DFT results

## orthorhombic VMnP2 (Pmc2_1)
DFT (r2SCAN) results
unit cell volume: 111.1 Å³
number of formula units Z: 2

## cubic Fe2CoGa (F-43m)
hybrid DFT (HSE06) results
unit cell volume: 203.6 Å³
number of atoms in the cell: 16

## tetragonal HfTiGa2 (P4/mmm)
SevenNet-0 (machine-learned potential) results
unit cell volume: 67.84 Å³
number of formula units Z: 1

## matlockite-type PbBrF
r²SCAN+D3 results
unit cell volume: 132.3 Å³
number of atoms in the cell: 6

## hexagonal CsNd3Se4 (P6_3/mmc)
r²SCAN+rVV10 results
unit cell volume: 478.7 Å³
number of formula units Z: 2

## trigonal MgZn2AsP (P3m1)
r²SCANh results
unit cell volume (Z = 1): 90.60 Å³
volume per atom: 18.12 Å³

## monoclinic ZnPSeS2 (C2/m)
r²SCAN+D4 results
unit cell volume (20 atoms): 422.6 Å³

## orthorhombic TiHfO4 (Pmma)
MACE-MPA-0 (machine-learned potential) results
unit cell volume: 333.3 Å³
number of atoms in the cell: 12

## orthorhombic TiMo2Al (Ama2)
DFT (PBEsol) results
unit cell volume (Z = 4): 242.3 Å³

## tetragonal SiGe7 (P-4m2)
DFT (PBEsol) results
unit cell volume: 179.2 Å³
number of formula units Z: 1

## monoclinic Ba2Zn2PBiO (Cm)
DFT (PBEsol) results
unit cell volume (14 atoms): 329.9 Å³
volume per atom: 23.56 Å³

## tetragonal Cs2CdGeTe4 (I-42m)
r²SCAN+rVV10 results
unit cell volume (Z = 2): 604.6 Å³
volume per atom: 37.79 Å³

## In4AlP3Sb2 (Imm2)
DFT (r2SCAN) results
unit cell volume: 560.5 Å³
number of atoms in the cell: 20

## diamond-cubic Ge
DFT (r2SCAN) results
unit cell volume: 183.3 Å³
number of atoms in the cell: 8
volume per atom: 22.91 Å³

## tetragonal LuCuNiGe2 (I-4m2)
DFT (PBEsol) results
unit cell volume (10 atoms): 155.2 Å³
volume per atom: 15.52 Å³

## monoclinic K3CuNi2F9 (C2/m)
r²SCAN+U results
unit cell volume (Z = 2): 389.7 Å³
volume per atom: 12.99 Å³

## LiIrGa2 (Fm-3m)
DFT (PBEsol) results
unit cell volume: 219.6 Å³
number of formula units Z: 4

## orthorhombic Li2MoO4 (Pmn2_1)
r²SCAN+rVV10 results
unit cell volume: 181.7 Å³
number of atoms in the cell: 14

## rhombohedral AgAl (R-3m)
EAM (force field) results
remark: doubtful: it relaxed to a cell whose proportions differ from the given one's by over 8%
unit cell volume (hexagonal axes, Z = 3): 99.87 Å³

## beta-Fe2O(PO4) (I41/amd)
r²SCAN+U results
unit cell volume: 360.3 Å³
number of formula units Z: 4

## orthorhombic La2(SeO3)3 (Pnma)
DFT (r2SCAN) results
unit cell volume (56 atoms): 862.4 Å³

## trigonal Pd2AuInSn (P3m1)
DFT (r2SCAN) results
unit cell volume: 96.67 Å³
number of formula units Z: 1

## CdAlInO4 (Imma)
hybrid DFT (HSE06) results
unit cell volume: 337.6 Å³
number of atoms in the cell: 28

## kesterite Cu2BeSnSe4
DFT (r2SCAN) results
unit cell volume: 344.6 Å³
number of atoms in the cell: 16

## WN (P63mc)
DFT (PBEsol) results
unit cell volume: 46.27 Å³
number of formula units Z: 2
volume per atom: 11.57 Å³

## rhombohedral Ag2Ga2Se3Te (R3m)
rVV10 results
unit cell volume (hexagonal axes): 670.4 Å³
number of atoms in the cell: 24

## MgCd2SnO4 (Amm2)
DFT (PBE) results
unit cell volume: 249.7 Å³
number of formula units Z: 2

## trigonal CrVAsBr2 (P-3m1)
r²SCAN+rVV10 results
unit cell volume: 214.7 Å³
number of atoms in the cell: 10

## hexagonal Zr12Ge5C8 (P-62m)
DFT (r2SCAN) results
unit cell volume (Z = 3): 1180 Å³

## Sc2InN3 (P-3m1)
DFT (LDA) results
unit cell volume: 68.28 Å³
number of atoms in the cell: 6

## rhombohedral BaMg2Au4Al (R-3m)
DFT (r2SCAN) results
unit cell volume (hexagonal axes, Z = 3): 524.2 Å³

## monoclinic Tl3UGe2Te6 (C2/m)
r²SCAN+rVV10 results
unit cell volume (24 atoms): 777.1 Å³